crystal	symmetry	functional	result
MgNiAl3	P2_1/m	DFT (r2SCAN)	ε″ (interband, 0.5 eV) 60; ε″ (interband, 0.75 eV) 55; ε″ (interband, 1 eV) 41; ε″ (interband, 1.25 eV) 38; ε″ (interband, 1.5 eV) 31; ε″ (interband, 2 eV) 26
TmWC2	Pnma	DFT (r2SCAN)	ε″ (interband, 3 eV) 14; ε″ (interband, 5 eV) 8.4
ordered Mg2PdIn0.5Al0.5	P-6m2	DFT (r2SCAN)	ε″ (interband, 3 eV) 16; ε″ (interband, 5 eV) 3.8
WPt8	I4/mmm	DFT (r2SCAN)	ε″ (interband, 3 eV) 17; ε″ (interband, 5 eV) 6.6
Ti2NbV	F-43m	DFT (r2SCAN)	ε″ (interband, 3 eV) 17; ε″ (interband, 5 eV) 9.0
pentacopper silicide (Cu5Si)	P4/mmm	DFT (r2SCAN)	ε″ (interband, 3 eV) 9.7; ε″ (interband, 5 eV) 7.7
Sr2Pt3	Cmce	DFT (r2SCAN)	ε″ (interband, 3 eV) 9.9; ε″ (interband, 5 eV) 5.5
BaRu3Ge6	Cmcm	DFT (r2SCAN)	ε″ (interband, 0.5 eV) 20; ε″ (interband, 0.75 eV) 13; ε″ (interband, 1 eV) 15; ε″ (interband, 1.25 eV) 12; ε″ (interband, 1.5 eV) 14; ε″ (interband, 2 eV) 14
Y3InN	Pm-3m	DFT (r2SCAN)	ε″ (interband, 0.5 eV) 0.00; ε″ (interband, 0.75 eV) 0.00; ε″ (interband, 1 eV) 0.15; ε″ (interband, 1.25 eV) 8.2; ε″ (interband, 1.5 eV) 20; ε″ (interband, 2 eV) 24
SnTeI6	C2/m	r2SCAN+rVV10	ε″ (interband, 0.5 eV) 35; ε″ (interband, 0.75 eV) 16; ε″ (interband, 1 eV) 4.0; ε″ (interband, 1.25 eV) 3.7; ε″ (interband, 1.5 eV) 4.7; ε″ (interband, 2 eV) 5.4
CaRuPtGe2	I-4m2	DFT (r2SCAN)	ε″ (interband, 0.5 eV) 14; ε″ (interband, 0.75 eV) 23; ε″ (interband, 1 eV) 19; ε″ (interband, 1.25 eV) 16; ε″ (interband, 1.5 eV) 20; ε″ (interband, 2 eV) 16
Zr4Ga3	P6/mmm	DFT (r2SCAN)	ε″ (interband, 0.5 eV) 37; ε″ (interband, 0.75 eV) 41; ε″ (interband, 1 eV) 51; ε″ (interband, 1.25 eV) 33; ε″ (interband, 1.5 eV) 27; ε″ (interband, 2 eV) 24
PdPtBi2	P-3m1	DFT (r2SCAN)	ε″ (interband, 0.5 eV) 60; ε″ (interband, 0.75 eV) 49; ε″ (interband, 1 eV) 41; ε″ (interband, 1.25 eV) 30; ε″ (interband, 1.5 eV) 30; ε″ (interband, 2 eV) 16
SrPdZn2Sn	Imm2	DFT (r2SCAN)	ε″ (interband, 0.5 eV) 25; ε″ (interband, 0.75 eV) 30; ε″ (interband, 1 eV) 28; ε″ (interband, 1.25 eV) 22; ε″ (interband, 1.5 eV) 28; ε″ (interband, 2 eV) 20
ScZr2Rh	Immm	DFT (r2SCAN)	ε″ (interband, 0.5 eV) 56; ε″ (interband, 0.75 eV) 47; ε″ (interband, 1 eV) 40; ε″ (interband, 1.25 eV) 29; ε″ (interband, 1.5 eV) 26; ε″ (interband, 2 eV) 23
Y5Rh2Sn	I4/mcm	DFT (r2SCAN)	ε″ (interband, 3 eV) 12; ε″ (interband, 5 eV) 7.1
ordered LaZn2In0.5Ga1.5	P-4m2	DFT (r2SCAN)	ε″ (interband, 0.5 eV) 38; ε″ (interband, 0.75 eV) 32; ε″ (interband, 1 eV) 30; ε″ (interband, 1.25 eV) 27; ε″ (interband, 1.5 eV) 23; ε″ (interband, 2 eV) 25
CrRuO4	Cmmm	r2SCAN+U	ε″ (interband, 0.5 eV) 6.8; ε″ (interband, 0.75 eV) 6.1; ε″ (interband, 1 eV) 7.7; ε″ (interband, 1.25 eV) 6.2; ε″ (interband, 1.5 eV) 9.8; ε″ (interband, 2 eV) 4.7
Pd3BiTe	P2/m	DFT (r2SCAN)	ε″ (interband, 0.5 eV) 82; ε″ (interband, 0.75 eV) 44; ε″ (interband, 1 eV) 29; ε″ (interband, 1.25 eV) 24; ε″ (interband, 1.5 eV) 16; ε″ (interband, 2 eV) 15
YScCuGa	F-43m	DFT (r2SCAN)	ε″ (interband, 0.5 eV) 51; ε″ (interband, 0.75 eV) 42; ε″ (interband, 1 eV) 17; ε″ (interband, 1.25 eV) 16; ε″ (interband, 1.5 eV) 21; ε″ (interband, 2 eV) 15
Ga3Sn5	Cmmm	DFT (r2SCAN)	ε″ (interband, 3 eV) 7.9; ε″ (interband, 5 eV) 1.5
CaRh4Sb12	Im-3	DFT (r2SCAN)	ε″ (interband, 3 eV) 23; ε″ (interband, 5 eV) 8.1
ScMg2Ir	Cmcm	DFT (r2SCAN)	ε″ (interband, 0.5 eV) 46; ε″ (interband, 0.75 eV) 41; ε″ (interband, 1 eV) 24; ε″ (interband, 1.25 eV) 21; ε″ (interband, 1.5 eV) 17; ε″ (interband, 2 eV) 13
Rh6AuIn5	Cmmm	DFT (r2SCAN)	ε″ (interband, 0.5 eV) 37; ε″ (interband, 0.75 eV) 27; ε″ (interband, 1 eV) 27; ε″ (interband, 1.25 eV) 25; ε″ (interband, 1.5 eV) 23; ε″ (interband, 2 eV) 21
Na2Cu2Se3	C2/m	DFT (r2SCAN)	ε″ (interband, 0.5 eV) 15; ε″ (interband, 0.75 eV) 6.7; ε″ (interband, 1 eV) 4.7; ε″ (interband, 1.25 eV) 5.4; ε″ (interband, 1.5 eV) 6.1; ε″ (interband, 2 eV) 2.6
Cu3Al2	R-3m	DFT (r2SCAN)	ε″ (interband, 0.5 eV) 16; ε″ (interband, 0.75 eV) 5.4; ε″ (interband, 1 eV) 3.8; ε″ (interband, 1.25 eV) 4.7; ε″ (interband, 1.5 eV) 17; ε″ (interband, 2 eV) 31
Ag12Ga3Sn	P4/mmm	DFT (r2SCAN)	ε″ (interband, 3 eV) 7.4; ε″ (interband, 5 eV) 3.8
Sc3Pd4Al4	Immm	DFT (r2SCAN)	ε″ (interband, 3 eV) 9.3; ε″ (interband, 5 eV) 7.6
Cu6TiGeSe8	F-43m	DFT (r2SCAN)	ε″ (interband, 0.5 eV) 22; ε″ (interband, 0.75 eV) 13; ε″ (interband, 1 eV) 3.5; ε″ (interband, 1.25 eV) 3.2; ε″ (interband, 1.5 eV) 6.0; ε″ (interband, 2 eV) 5.8
ordered YTe0.5Se0.375S0.125	R-3m	r2SCAN+rVV10	ε″ (interband, 0.5 eV) 68; ε″ (interband, 0.75 eV) 25; ε″ (interband, 1 eV) 18; ε″ (interband, 1.25 eV) 12; ε″ (interband, 1.5 eV) 14; ε″ (interband, 2 eV) 9.4
Ti2Mn3Ge	P6_3/mmc	DFT (r2SCAN)	ε″ (interband, 3 eV) 18; ε″ (interband, 5 eV) 9.4
Sc3ZrN4	Cmmm	DFT (r2SCAN)	ε″ (interband, 0.5 eV) 0.09; ε″ (interband, 0.75 eV) 2.1; ε″ (interband, 1 eV) 1.1; ε″ (interband, 1.25 eV) 0.35; ε″ (interband, 1.5 eV) 0.15; ε″ (interband, 2 eV) 0.05